First-principles data

r2SCAN gives tetragonal BaPdCuSn2 (space group I-4m2, no. 119) a resistivity × MFP, worst axis of 16.7 ×10⁻¹⁶ Ω m².